First-principles data

| Formula | Symmetry | Theory | Result |
|---|---|---|---|
| In3Al2P4Sb | Cm | PBEsol | cell volume V 498.1 Å³; number of formula units Z 2 |
| orthorhombic Zn₃Si | Pmm2 | PBEsol | cell volume V (4 atoms) 58.92 Å³ |
| monoclinic Gd₄GeI₆ | C2/c | r²SCAN+rVV10 | cell volume V (88 atoms) 3142 Å³; volume per atom 35.70 Å³ |
| monoclinic NbV₃Mo₂Al₂ | C2 | PBEsol | cell volume V (16 atoms) 231.4 Å³ |
| orthorhombic Ra₂BN₂H | Cmcm | r²SCANh | cell volume V 505.9 Å³; number of formula units Z 4; volume per atom 21.08 Å³ |
| rhombohedral Al₂C | R3̄m | r²SCAN | cell volume V (hexagonal axes, 9 atoms) 119.1 Å³ |
| double perovskite La₂CoIrO₆ | - | r²SCAN | cell volume V (Z = 2) 249.0 Å³; volume per atom 12.45 Å³ |
| trigonal RbAu₃Se₂ | P3̄m1 | r²SCAN | cell volume V (6 atoms) 178.0 Å³ |
| monoclinic Bi₄PO₄Br | C2/m | PBE+D3 | cell volume V 396.6 Å³; number of atoms in the cell 20 |
| Pb2ScTaS6 | C2/m | PBE | cell volume V (Z = 2) 462.5 Å³ |
| Mn2Cu3Ga | P-3m1 | r²SCAN | cell volume V (Z = 1) 78.30 Å³ |
| tetragonal ordered Rb₀.₅K₁.₅Po | P4̄m2 | PBEsol | cell volume V 292.7 Å³; number of atoms in the cell 6 |
| monoclinic W₂P₃ | C2/m | r²SCAN | cell volume V 311.1 Å³; number of atoms in the cell 20; volume per atom 15.56 Å³ |
| tetragonal Li₂BaZrS₄ | I4̄2m | r²SCAN | cell volume V 386.7 Å³; number of atoms in the cell 16 |
| tetragonal CaMg₉Rh₂ | I4₁/amd | r²SCAN | cell volume V 1017 Å³; number of formula units Z 4; volume per atom 21.19 Å³ |
| rhombohedral Na₃Sc₈Zr₃S₁₆ | R3m | r²SCAN | cell volume V (hexagonal axes) 1809 Å³; number of atoms in the cell 90 |